Simulation summary

r2SCAN+rVV10 predicts that InAlTe₃ (space group P2₁/c) has a unit cell volume (Z = 4) of 677.7 Å³.
MACE-MPA-0 (machine-learned potential) gives AlNi₅ (space group C2/m) a unit cell volume of 134.1 Å³ and a number of formula units Z of 2.
PBE predicts that Ge5Si3 (space group P3m1) has a unit cell volume (8 atoms) of 178.8 Å³ and a volume per atom of 22.34 Å³.
r2SCAN predicts that SrPtGaAl₂ (space group I4mm) has a unit cell volume (Z = 2) of 203.2 Å³.
PBEsol predicts that Ca₇LaZn₂ (space group Amm2) has a cell volume of 662.6 Å³ and a number of atoms in the cell of 20.
PBEsol predicts that Ag₆Cu₃AlIn₂ (space group C2/m) has a cell volume of 382.2 Å³, a number of formula units Z of 2 and a volume per atom of 15.93 Å³.
PET-OMAD-S (machine-learned potential) gives CsCdIBr2 (space group P4/mmm) a volume of the conventional unit cell (5 atoms) of 177.8 Å³ and a volume per atom of 35.56 Å³.
PBEsol gives ZrNi₇ (space group P6̄m2) a conventional cell volume of 92.17 Å³ and a number of atoms in the cell of 8.
PBEsol gives YSc₂In₂N₅ (space group R3̄m) a volume of the unit cell (hexagonal axes) of 369.0 Å³ and a number of atoms in the cell of 30.
r2SCAN gives BaTaAg (space group Pmmn) a unit cell volume of 2343 Å³, a number of atoms in the cell of 78 and a volume per atom of 30.04 Å³.
PBEsol gives FeRhCu₂ (space group P4/mmm) a cell volume V (Z = 1) of 48.49 Å³ and a volume per atom of 12.12 Å³.
r2SCAN+U gives RaCoO₂Cl (space group Cmcm) a unit cell volume (Z = 4) of 442.6 Å³.
HSE06+D3 predicts that ottemannite tin sesquisulfide has a unit-cell volume of 446.0 Å³ and a number of formula units Z of 4.
LDA predicts that Ti₆N₂O (space group P3̄1m) has a cell volume (Z = 1) of 105.5 Å³ and a volume per atom of 11.72 Å³.
RPBE predicts that MgZnSe₂ (space group R3m) has a conventional cell volume (hexagonal axes) of 324.3 Å³ and a number of atoms in the cell of 12.
PET-OMAD-S (machine-learned potential) gives PdZn₇ (space group Fm3̄m) a volume of the conventional unit cell of 439.3 Å³, a number of formula units Z of 4 and a volume per atom of 13.73 Å³.
r2SCAN+rVV10 gives KNaBa₅Sc₄Sn₄ (space group I4mm) a volume of the conventional unit cell (Z = 2) of 1149 Å³.
r2SCAN+rVV10 predicts that K2MgGeSe2S2 (space group C2) has a unit cell volume of 399.0 Å³ and a number of atoms in the cell of 16.
r2SCAN gives Li₃NiNCl (space group Imm2) a unit cell volume of 193.7 Å³, a number of atoms in the cell of 12 and a volume per atom of 16.14 Å³.
TPSSh gives Mg₂ZnCdO₄ (space group I4̄) a unit cell volume of 207.4 Å³ and a number of formula units Z of 2.
r2SCAN+rVV10 gives BaSb₂F₈ (space group C2/m) a cell volume V (22 atoms) of 339.0 Å³.
PET-MAD-S 1.6 (machine-learned potential) gives NbWMo4 (space group Cmm2) a cell volume V of 193.9 Å³ and a number of atoms in the cell of 12.
r2SCAN gives Ti6ZnSn (space group P-6m2) a conventional cell volume of 137.2 Å³ and a number of formula units Z of 1.
r2SCAN+U predicts that Cu₄Co₃GaO₈ (space group R3̄m) has a unit cell volume (hexagonal axes, Z = 3) of 485.3 Å³.